DFT results

| formula | space group | method | remark | largest {hkl} Wulff area fraction [%] |
|---|---|---|---|---|
| BaLa5Se8 | I-4, #82 | r2SCAN+rVV10 | 44% if the elements aren't told apart | 17 |